Computed values

antiperovskite Ca3NSb
functional: PBE0@PBE
calculated minimum direct energy gap: 1.976 eV